Calculated properties

I6Li3Lu [C2]
functional: r2SCAN+rVV10
unit cell volume (20 atoms): 645.6 Å³